Calculations on orthorhombic Ga4PtLa [Cmcm] with DFT (r2SCAN) yield a states at Fermi level with spin-orbit coupling of 0.28 per eV per atom.

Calculations on monoclinic InAu2FeO6 [C2/c] with r2SCAN+U yield an energy above hull of 70 meV/atom, a density of 9.05 g/cm³ and a formation energy with spin-orbit coupling of -0.995 eV/atom.

With r2SCAN+rVV10 with dielectric-dependent hybrid r2SCAN band edges, we obtain for the zinc-blende AlSb(110)/cubic GaSb(110) heterojunction a valence offset (film less substrate) of -0.51 eV. Experimentally, the interface of GaSb with AlSb has a valence band offset of 0.42 eV (in size, AlSb grown on GaSb).

With DFT (r2SCAN), we obtain for orthorhombic Ca2GeN [Cmcm] an elastic constant (C11) of 109 GPa, an elastic constant (C12) of 39.0 GPa, an elastic constant (C13) of 42.6 GPa, an elastic constant (C22) of 86.4 GPa, an elastic constant (C23) of 30.4 GPa and an elastic constant (C33) of 128 GPa.

Calculations on monoclinic SnBr4·5H2O [C2/c] with r2SCAN+rVV10 yield a hole mass (at 13° from a) of 4.8 m_e, a hole mass (along b) of 11 m_e and a hole mass (at 13° from the normal to the ab plane) of 36 m_e.

Calculations on HfMn2Hg3 [P4/mmm] with hybrid DFT (HSE06) yield a theoretical band gap of 0.0 eV.

Calculations on amorphous Sn0.58Zn0.3In0.12O1.64 with DFT (r2SCAN) (remark: a learned potential made the glass) yield a static dielectric constant of 15.687.

With DFT (r2SCAN), we obtain for tetragonal Mn2SmSi2 [I4/mmm] a volume of 17 Å³/atom.

With DFT (r2SCAN), we obtain for cubic AuZr3N [Pm-3m] an elastic constant (C11) of 318 GPa, an elastic constant (C12) of 95.7 GPa and an elastic constant (C44) of 66.3 GPa.

With hybrid DFT (HSE06), we obtain for Ga4SnS7 [Pc] an electronic permittivity of 5.35, a refractive index of 2.31, a birefringence of 0.108, a reflectance below the gap of 0.157 and an electronic polarisability of 39.8 Å³ per formula unit.

With DFT (r2SCAN), we obtain for monoclinic Pd2Fe2Ti3As4 [Pm] a plasma frequency of 1.13 eV, a rms Fermi velocity of 1.92 ×10⁵ m/s, a resistivity times mean free path of 78.6 ×10⁻¹⁶ Ω m², a lowest plasma frequency of 0.92 eV, a highest plasma frequency of 1.26 eV and a resistivity times mean free path along best axis of 66.5 ×10⁻¹⁶ Ω m².

Calculations on monoclinic Pd2CuNa2O6 [C2/m] with r2SCAN+U yield an energy above hull of 0.0 meV/atom and a density of 5.38 g/cm³.

Calculations on tetragonal RuNb with SG4 yield a density of states within about 0.4 eV of the Fermi level of 1.119 states/eV per atom.

With r2SCAN+rVV10, we obtain for monoclinic U2CeTl3Te6 [C2/m] a volume of 36 Å³/atom.

With DFT (r2SCAN), we obtain for tetragonal HgMgSi2P4 [I-4] a formation energy of -0.3 eV/atom.

With hybrid DFT (HSE06), we obtain for monoclinic Ca2N2F [C2/c] (remark: without LO-TO splitting) a highest zone-center phonon frequency of 1296 cm-1.

With r2SCAN+U shifted to the HSE06 gap, we obtain for NaSrCrO4 [P21/m] a theoretical onset above band gap of 0.04 eV, a direct absorption at 589 nm of 0.00 per μm and an efficiency of an ideal solar cell 0.5 μm thick by direct absorption of 7.0 %.

Calculations on monoclinic Zr3Ba2O8 [C2/m] with OFR2 yield a volume of 16 Å³/atom.

With r2SCAN+SOC, we obtain for holes in triclinic C16H16CdN6O8 [P-1] (remark: The holes are so heavy that they may hop rather than move in bands, which the calculation assumes) a Seebeck coefficient at 300 K (doping 1e+18 per cm³) of 706 μV/K, a Seebeck coefficient at 300 K (doping 1e+19 per cm³) of 508 μV/K, a Seebeck coefficient at 300 K (doping 1e+20 per cm³) of 310 μV/K and a Seebeck coefficient at 300 K (doping 1e+21 per cm³) of 118 μV/K.

With r2SCAN+rVV10, we obtain for monoclinic ScAgCaTe3 [C2/m] an energy above hull of 63 meV/atom, a cohesive energy of 4.05 eV/atom, a density of 5.65 g/cm³ and a formation energy with spin-orbit coupling of -1.192 eV/atom.

With r2SCAN+U, we obtain for orthorhombic LiNiPO4 (lithium nickel phosphate) [Cmcm] a rms displacement at 298 K (P, a) of 0.058 Å, a rms displacement at 298 K (P, b) of 0.057 Å, a rms displacement at 298 K (P, c) of 0.063 Å, a rms displacement at 298 K (O, a) of 0.080 Å, a rms displacement at 298 K (O, b) of 0.075 Å and a rms displacement at 298 K (O, c) of 0.075 Å.

With DFT (r2SCAN), we obtain for monoclinic GaSc2O4 [C2/m] a density of 4.20 g/cm³, an energy above competing phases of 74 meV/atom and a cohesive energy of 6.37 eV/atom.

With DFT (r2SCAN), we obtain for tetragonal RhZrHf [I4mm] (remark: metallic, and in good metals electrons carry most of the heat) a bulk over shear modulus of 2.57, a longitudinal sound speed of 4.55 km/s, a transverse sound speed of 2.30 km/s, a mean sound speed of 2.58 km/s, a Debye temperature of 288 K and a minimum lattice thermal conductivity of 0.72 W/(m K).

Calculations on tetragonal AgCuCaSi2 [I-4m2] with DFT (r2SCAN) yield a mean Bader charge (Ca) of 1.40 e, a mean Bader charge (Cu) of -0.15 e, a mean Bader charge (Ag) of -0.49 e and a mean Bader charge (Si) of -0.38 e.

With r2SCAN+rVV10 and r2SCAN, we obtain for rhombohedral AlSbO3 [R-3] a strongest infrared line of 557 cm-1, a strongest infrared line's intensity of 1508 km/mol, a total infrared intensity of 3979 km/mol and a highest polar longitudinal frequency of 823 cm-1.

With DFT (PBEsol), we obtain for Rb2MoF4Br2 [I4/mmm] a lowest optical phonon at the zone centre (negative if imaginary) of -78.28 cm⁻¹.

Calculations on trigonal Y3AsSe2 [P-3m1] with DFT (r2SCAN) yield a mean Bader charge (Y) of 1.74 e, a mean Bader charge (As) of -1.98 e and a mean Bader charge (Se) of -1.62 e.

Calculations on orthorhombic CdLaCsTe3 [Cmcm] (uniaxial strain ∥ [100]: +1.5%, transverse dimensions constant) with DFT (PBEsol) yield an energy relative to the unstrained cell of 1.017 meV/atom and a uniaxial stress, positive in tension of 0.631 GPa.

Calculations on tetragonal Co3FeY2Si4 [P-4m2] with DFT (r2SCAN) (remark: metallic, and in good metals electrons carry most of the heat) yield a bulk over shear modulus of 1.44, a longitudinal sound speed of 7.08 km/s, a transverse sound speed of 4.25 km/s, a mean sound speed of 4.70 km/s, a Debye temperature of 574 K and a minimum lattice thermal conductivity of 1.5 W/(m K).

Calculations on orthorhombic WO5P [P212121] with r2SCAN+U and HSE06 (remark: signs depend on the cell's orientation) yield a piezoelectric strain coefficient (d14) of -2.1 pC/N, a piezoelectric strain coefficient (d25) of -5.2 pC/N and a piezoelectric strain coefficient (d36) of -3.3 pC/N.

Calculations on rhombohedral Co2FeV [R-3m] with DFT (r2SCAN) yield an electrons per atom (filled shells, V 3d) of 3.9, a band centre from the Fermi level (filled shells, V 3d) of -2.57 eV, an electrons per atom (filled shells, Fe 3d) of 6.8, a band centre from the Fermi level (filled shells, Fe 3d) of -2.77 eV, an electrons per atom (filled shells, Co 3d) of 7.8 and a band centre from the Fermi level (filled shells, Co 3d) of -2.41 eV.

With PBEsol+DMFT, we obtain for tetragonal SnMoHf [I4/mmm] a largest lasting moment of a d shell in the paramagnet of 0.144 μB, a largest instantaneous moment of a d shell of 1.732 μB and a mass enhancement of the quasiparticles of 1.083.